Task: estimate the r2SCAN+U result for Ge1 Ni2 O5 Zn1 (space group #74).
Answer: volume 10.0 Å³/atom

Task: estimate the r2SCAN meta-GGA result for Fe2 Ru1 Ta3 (space group #123).
Answer: resistivity times mean free path along worst axis 25.2 ×10⁻¹⁶ Ω m² and spin polarisation of current 32 %

Q: What does r2SCAN meta-GGA give for Hf2 In1 Pd2 Sb1 (space group #122)?
A: The energy above hull is 0.0 meV/atom, the cohesive energy is 5.05 eV/atom, the density is 10.57 g/cm³ and the formation energy with spin-orbit coupling is -0.733 eV/atom.

Q: What does r2SCAN meta-GGA give for La3InGa2 (space group P4/mmm)?
A: The mean Bader basin volume (La) is 25.3 Å³, the mean Bader basin volume (In) is 34.3 Å³ and the mean Bader basin volume (Ga) is 29.5 Å³.